Calculated properties

[r²SCAN] LuUCu4Si4 (P4/mmm): D(E_F) = 0.31 per eV per atom
[r2SCAN+U] CdV2(P2O7)2 (P-1), at 300 K: lattice component of thermal conductivity (κ_l) = 2.1 W/m-K, isotopically pure lattice thermal conductivity = 2.1 W/m-K, lattice thermal conductivity including grain-boundary scattering (100 nm grains) = 2.0 W/m-K, lattice thermal diffusivity = 0.94 mm²/s, ρc_v = 2.24 MJ/(m³ K), heat-capacity-weighted anharmonic linewidth (% of frequency) = 3.1
[r²SCAN] YCu2Ga (P6_3/mmc): Y-site V_zz = -1.03 ×10²¹ V/m², Y-site field-gradient asymmetry parameter = 0.00, Cu-site V_zz = 1.47 ×10²¹ V/m², Cu-site field-gradient asymmetry parameter = 0.00, absolute value of the nuclear quadrupole coupling constant of copper = 7.80 MHz, highest-frequency Cu NQR line = 3.90 MHz
[DD-RSH-CAM] Cs2YbBrCl3 (Cmmm) (remark: 4f levels left out): calculated VBM–CBM gap = 7.95 eV
[DD-RSH-CAM] Cu2CdSnSe2S2 (Fmm2), indium substituting for cadmium (In_Cd): (0/1+) CTL above the VBM = 1.14 eV, donor ionization energy (0/1+) = 0.00 eV
[r²SCAN] Ti3Ni4Bi2Sb2 (I-42m): band center of the strongest IR absorption = 250 cm-1, highest infrared intensity among the vibrational modes = 1618 km/mol, total infrared absorption intensity = 3969 km/mol, max. polar LO freq. = 290 cm-1
[r²SCAN] Sc6SiP2S3 (C2/m): ε_2 at 3 eV excluding the intraband (Drude) term = 8.0, ε_2 at 5 eV excluding the intraband (Drude) term = 6.7
[HSE06] ZnTaO3 (P-1): calculated direct band gap = 2.96 eV, calculated energy gap including spin-orbit interaction = 2.63 eV